compound; theory; remark; result
LaSe(100) (Fm-3m) on top of SrMg2N2(10-11) (P-3m1), fit 2; r2SCAN+rVV10; this method failed a lab check: work of separation; work of interfacial separation 0.562 J/m2
YNiBi(110) (F-43m) on top of MgO(100) (Fm-3m), fit 2; r2SCAN+rVV10; -; "work of interfacial separation 0.647 J/m2; shortest nearest-neighbour distance across the interface 2.35 Å; interface dipole (ID) 1.28 eV"
SrO2(001) (I4/mmm) on top of XeF2(101) (I4/mmm); r2SCAN+rVV10; -; "work of interfacial separation 0.41 J/m2; shortest nearest-neighbour distance across the interface 2.59 Å; interface dipole (ID) -0.44 eV"
ZnIn2Te4(100) (I-4) on top of As2Te3(201) (C2/m); r2SCAN+rVV10; -; "work of interfacial separation 0.29 J/m2; shortest nearest-neighbour distance across the interface 2.89 Å; interface dipole (ID) 0.55 eV"
Mg2Si(110) (Fm-3m) on top of YPO4(100) (I41/amd); r2SCAN+rVV10; -; "work of interfacial separation 1.07 J/m2; shortest nearest-neighbour distance across the interface 2.06 Å; interface dipole (ID) 0.22 eV"
MoP(10-10) (P-6m2) on top of Fe2B(001) (I4/mcm); r2SCAN+rVV10; -; "work of interfacial separation 4.46 J/m2; shortest nearest-neighbour distance across the interface 2.23 Å; CPD 0.646 eV"
NbN(100) (Fm-3m) on top of PrHg(100) (Pm-3m); r2SCAN+rVV10; -; "work of interfacial separation 1.99 J/m2; shortest nearest-neighbour distance across the interface 2.48 Å; CPD 0.18 eV"
Pm-3m ScRh3(100) on R-3m Ti8C5(01-12); r2SCAN+rVV10; -; "work of interfacial separation 4.39 J/m2; shortest nearest-neighbour distance across the interface 2.03 Å; CPD 1.29 eV"
LaCuOSe(100) (P4/nmm) on top of YNiSb(110) (F-43m); r2SCAN+rVV10; -; "work of interfacial separation 1.29 J/m2; shortest nearest-neighbour distance across the interface 2.12 Å; interface dipole (ID) -0.923 eV"
Cmcm NiB(111) on P2/c YTaO4(010); r2SCAN+rVV10; this method failed a lab check: work of separation; work of interfacial separation 0.73 J/m2
BaNbO3(100) (Pm-3m) on top of CuAl(001) (C2/m); r2SCAN+rVV10; -; "work of interfacial separation 2.17 J/m2; shortest nearest-neighbour distance across the interface 1.98 Å; CPD -2.14 eV"
MgO(100) (Fm-3m) on top of MgRh2O4(110) (Fd-3m), fit 2; r2SCAN+rVV10; -; "work of interfacial separation 1.33 J/m2; shortest nearest-neighbour distance across the interface 2.08 Å; interface dipole (ID) -0.611 eV"
RuAl(100) (Pm-3m) on top of TiN(100) (Fm-3m); r2SCAN+rVV10; -; "work of interfacial separation 5.40 J/m2; shortest nearest-neighbour distance across the interface 2.05 Å; CPD 1.46 eV"
SrHg(110) (Pm-3m) on top of CoAl2O4(110) (Fd-3m); r2SCAN+rVV10; this method failed a lab check: work of separation; work of interfacial separation 1.24 J/m2
AlGaN2(010) (Pmc21) [wurtzite (10-10)] on top of CaSnF6(11-20) (R-3); r2SCAN+rVV10; -; "work of interfacial separation 1.67 J/m2; shortest nearest-neighbour distance across the interface 1.84 Å; interface dipole (ID) 0.14 eV"
Fm-3m BaF2(110) on Fm-3m Mg2Si(110), fit 3; r2SCAN+rVV10; -; "work of interfacial separation 1.07 J/m2; shortest nearest-neighbour distance across the interface 1.98 Å; interface dipole (ID) -2.69 eV"